Within r²SCAN, TiTaRh (Cmcm, No. 63) is found to have a theoretical SOC-corrected band gap of 0.00 eV.
The (10-11) facet of Hf2InN (P6_3/mmc, No. 194) (half a plane of N termination above In) was studied in r²SCAN, where its γ_surf equals 1.60 J/m^2.
Within r²SCAN, LaRh4Ir2 (I4/mmm) is found to have an Im ε_inter at ħω = 3 eV of 18 and an Im ε_inter at ħω = 5 eV of 9.0.
Sc3AlC4 (Immm) was studied in r²SCAN, where its ΔHf equals -0.57 eV per atom.
Mg2Co3O8 (P-1, No. 2) was studied in r2SCAN+U shifted to the HSE06 gap, where its theoretical blueshift of the absorption onset from the bandgap equals 0.02 eV, its absorption threshold for vertical transitions at α = 10 μm⁻¹ equals 2.61 eV, its α_dir(589 nm) equals 0.00 per μm and its maximum theoretical PV efficiency for a 0.5-micrometer-thick absorber (direct absorption only) equals 11.5 %.
An ultrathin sheet of Ga6Te2Se3S (Cm, No. 8) (2-layer) was studied in HSE06+D3(BJ), where its theoretical smallest direct gap equals 2.332 eV.
Ni9N (Cmmm) was studied in r²SCAN, where its calculated density equals 7.91 g/cm^3, its energy relative to competing phases equals 50 meV/atom, its cohesive energy per atom equals 4.62 eV per atom and its total density of states (TDOS) at EF equals 1.03 per eV per atom.
LaLuV2O8 (I-4m2, No. 119) (1:1 superlattice) was studied in PET-MAD-S 1.6 (machine-learned potential), where its volume per atom equals 13.9 Å3/atom.
Within HSE06, a vacant La site complexed with a Mg substitutional on Al in rhombohedral LaAlO3 (remark: the host may rearrange around Mg_Al–v_La(0)) is found to have a μ_spin(q = 0) of 0 μB.
Within r²SCAN, Ta3NbGe2C2 (P3m1, No. 156) is found to have a mean atoms-in-molecules (AIM) charge on Ta of 1.51 e, a mean atoms-in-molecules (AIM) charge on Nb of 1.38 e, a mean atoms-in-molecules (AIM) charge on Ge of -0.98 e and a mean atoms-in-molecules (AIM) charge on C of -1.97 e.
The (001) facet of KMoOCl5 (C2/m, No. 12) was studied in r2SCAN+rVV10, where its γ_surf equals 0.07 J/m^2.
Within GGA-PBEsol, Y3GaSe2 (C2/m) (remark: doubtful: it relaxed to a cell whose proportions differ from the given one's by over 8%) is found to have a volume per atom of 23.6 Å3/atom.
Within r²SCAN, Zn2Sc2O5 (R3m, No. 160) is found to have an elastic tensor component C11 of 259 GPa, an elastic tensor component C12 of 159 GPa, an elastic tensor component C13 of 92.4 GPa, an elastic tensor component C33 of 255 GPa, an elastic tensor component C44 of 47.6 GPa and an elastic tensor component C14 of -2.2 GPa.
The (101) facet of YZnAsO (P4/nmm, No. 129) (Y termination above ZnO) was studied in r²SCAN, where its height of occupied surface states above the valence-band maximum (VBM) equals 0.15 eV, its energy of the lowest unoccupied surface state below the CBM equals 0.11 eV and its tensile surface stress τ averaged over in-plane directions equals 0.6 N/m.
Within r²SCAN, TiCoIr2 (P4/mmm, No. 123) is found to have a rigidity modulus of 124 GPa, a modulus of elasticity of 320 GPa, a Poisson's coefficient ν of 0.29, a calculated density of 15.1 g/cm^3, an incompressibility K of 255 GPa and a universal anisotropic index of 1.2.
V4InAlC2 (P-6m2, No. 187) (at a pressure of 3 GPa) was studied in r²SCAN, where its N(E) within ~0.2 eV of EF equals 0.600 states/eV per atom.
Within r²SCAN, LaFe6Pt2TlSb24 (R-3, No. 148) (temperature: 300) is found to have a c-axis lattice thermal conductivity at 300 K from the Boltzmann transport equation with r2SCAN of 2.11 W m⁻¹ K⁻¹.
Ce2O2(CN2) (P6_3/mmc, No. 194) was studied in r²SCAN, where its E above hull equals 0.0 meV/atom, its cohesive energy per atom equals 6.68 eV per atom and its calculated density equals 5.21 g/cm^3.
Within r²SCAN, Mg2InSn (P4/mmm) is found to have a ρλ along the worst axis of 10.1 ×10⁻¹⁶ Ω m².
Within r²SCAN, Y3Au2Zn4 (C2/m, No. 12) is found to have an elastic tensor component C11 of 126 GPa, an elastic tensor component C12 of 68.6 GPa, an elastic tensor component C13 of 58.4 GPa, an elastic tensor component C22 of 160 GPa, an elastic tensor component C23 of 70.2 GPa and an elastic tensor component C33 of 119 GPa.
Within r2SCAN+U, Ba2NiSbO6 (Fm-3m, No. 225) is found to have a theoretical insulating-spin bandgap of 2.43 eV.
Ag2MgGaSe4 (I-4, No. 82) was studied in r2SCAN+rVV10, where its elastic tensor component C11 equals 65.8 GPa, its elastic tensor component C12 equals 56.2 GPa, its elastic tensor component C13 equals 51.8 GPa, its elastic tensor component C33 equals 58.5 GPa, its elastic tensor component C44 equals 12.8 GPa and its elastic tensor component C66 equals 19.3 GPa.
Within r2SCAN with hybrid band edges, an Y0.6Al0.4O1.29N0.14/GaN gate stack (remark: a learned potential made the glass; this method failed a lab check: barrier for electrons) is found to have a conduction band lineup (Y0.6Al0.4O1.29N0.14 measured from GaN) of 1.67 eV.
Within the study of doping limits (r2SCAN, against HSE06's band edges), CuPt-ordered InGaP2 (R3m, No. 160) is found to have an EC − EF at the n-type doping limit of -0.52 eV, a p-type doping limit above the VBM of -0.48 eV and a lower of the n-type and p-type doping limits of -0.52 eV.